DFT results

DFT-r2SCAN gives triclinic copper selenate (space group P-1) (at 300 K) a median group velocity of heat-carrying phonons along the direction of highest thermal conductivity of 2.3 km/s.